Computed values

NiCoFeF6 in P42nm by r²SCAN+U → specific heat at constant volume at 298 K 0.664 J/g·K
orthorhombic TiCaN₂ in #59 by r2SCAN → specific heat at constant volume at 298 K 0.650 J/g·K
Rb2Cd(SeO3)2 in R-3m by r2SCAN → specific heat at constant volume at 298 K 0.417 J/g·K
orthorhombic AlCa₃P₃ in #62 by r2SCAN → specific heat at constant volume at 298 K 0.656 J/g·K
rhombohedral strontium cyanate in #161 by r2SCAN → specific heat at constant volume at 298 K 0.562 J/g·K
Cu2CdGeTeS3 in Cm by r2SCAN → specific heat at constant volume at 298 K 0.345 J/g·K
CuScOS in P4/nmm by r2SCAN → specific heat at constant volume at 298 K 0.545 J/g·K
monoclinic C₄H₁₁GaN₂S₂ in #14 by r²SCAN+rVV10 → specific heat at constant volume at 298 K 0.806 J/g·K
orthorhombic VAlSr₂O₅ in #46 by r²SCAN+U → specific heat at constant volume at 298 K 0.520 J/g·K
HfF4 in P42/m by r2SCAN → specific heat at constant volume at 298 K 0.402 J/g·K
rhombohedral scandium(III) selenide in #166 by r²SCAN+rVV10 → specific heat at constant volume at 298 K 0.359 J/g·K
tetragonal Al₃CuP₂Se₂ in #115 by r2SCAN → specific heat at constant volume at 298 K 0.476 J/g·K
monoclinic cesium tetrachloroaurate in #15 by r²SCAN+rVV10 → specific heat at constant volume at 298 K 0.298 J/g·K
α-ZnC₂O₄·2H₂O by r²SCAN+rVV10 → specific heat at constant volume at 298 K 0.900 J/g·K
stannite CdCu₂SiTe₄ by r²SCAN+rVV10 → specific heat at constant volume at 298 K 0.244 J/g·K
cubic VZrF₆ in #225 by r²SCAN+U → specific heat at constant volume at 298 K 0.654 J/g·K
tetragonal AlFeSrO₄ in #82 by r²SCAN+U → specific heat at constant volume at 298 K 0.555 J/g·K
Ba3NiTa2O9 in P-3m1 by r²SCAN+U → specific heat at constant volume at 298 K 0.311 J/g·K
triclinic C₁₂H₂₆Cl₂N₂O₂ in #2 by r²SCAN+rVV10 → specific heat at constant volume at 298 K 1.12 J/g·K
orthorhombic MgSrH₄ in #36 by r2SCAN → specific heat at constant volume at 298 K 0.651 J/g·K
trigonal CrInBaF₆ in #156 by r²SCAN+U → specific heat at constant volume at 298 K 0.470 J/g·K
tetragonal Ca₄SbAsO in #107 by r2SCAN → specific heat at constant volume at 298 K 0.432 J/g·K
tetragonal iron thiogallate in #121 by r2SCAN → specific heat at constant volume at 298 K 0.480 J/g·K
AgIn(SO4)2 in C2/m by r2SCAN → specific heat at constant volume at 298 K 0.482 J/g·K